Simulation summary

At the PBEsol+DMFT level, MoCr3B4 [Pm] shows an electronic heat capacity coefficient of 19.088 mJ/(mol K²).
According to PBEsol+DMFT, triclinic Co₄Sb₄Te₃S [P1, no. 1] has an electronic heat capacity coefficient of 8.95 mJ/(mol K²).